DFT results

crystal  space group  system  functional  remark  result
VTiS2  Pmma  -  DFT (r2SCAN)  -  field gradient Vzz (Ti) -3.59 ×10²¹ V/m²; field gradient's asymmetry (Ti) 0.83; quadrupole coupling size (Ti) 21.4 MHz; highest NQR line (Ti) 4.25 MHz; field gradient Vzz (V) 1.54 ×10²¹ V/m²; field gradient's asymmetry (V) 0.26
Hf2ZrSeTe5  P3m1  at 4 GPa  r2SCAN+D3(BJ)  -  change in volume -10.24 %
Cd2K2SeS2  C2/m  -  r2SCAN+rVV10  -  formation energy -1.0 eV per atom
LiBrO4·H2O  C2/c  -  DFT (r2SCAN)  -  elastic constant (C44) 13.7 GPa; elastic constant (C55) 16.8 GPa; elastic constant (C66) 18.8 GPa; elastic constant (C15) 0.6 GPa; elastic constant (C25) -0.5 GPa; elastic constant (C35) -1.9 GPa
Cr2CaBa2O6  I4/mmm  -  r2SCAN+U  -  electron density of states mass 1.8 m_e; effective density of conduction states at 300 K 6.1e+19 per cm³; distance to the next conduction band of its spin 2.36 eV; hole mass 3.9 m_e; hole density of states mass 5.4 m_e; effective density of valence states at 300 K 3.1e+20 per cm³
FeMnSr3O6  Cmcm  -  r2SCAN+U  -  volume 14 Å³ per atom
Mn3WO6  R-3  -  r2SCAN+U, with HSE06's ε∞  -  highest vibration at Γ, with the longitudinal shift 806 cm⁻¹
Lu3MgCu4Sn4  P-43m  -  phonons alone in r2SCAN, at 300 K  -  mean free path of electrons at 300 K in r2SCAN 11.0 nm
RhSbO4  Imma  -  DFT (r2SCAN)  -  energy above hull 146 meV/atom; cohesive energy 4.38 eV/atom; density 5.85 g/cm³; formation energy with spin-orbit coupling -1.154 eV/atom
Ca3Cs4Cl10  I4/mmm  -  r2SCAN+rVV10  -  nearest neighbours (Ca–Cl) 2.68 Å; nearest neighbours (Cs–Cl) 3.41 Å
Fr3Rb2(O2)4  C2/m  -  r2SCAN+rVV10  -  states at Fermi level with spin-orbit coupling 0.62 per eV per atom
BiNaRb2F6  Fm-3m  -  DFT (r2SCAN)  has imaginary modes  most imaginary phonon frequency -64 cm-1; highest phonon frequency 481 cm-1